AlIrY in Pnma | r2SCAN meta-GGA | cell volume V 229.0 Å³ | number of formula units Z 4
TiCu3LiS4 in P-43m | rev-vdW-DF2 | conventional cell volume 163.5 Å³ | number of formula units Z 1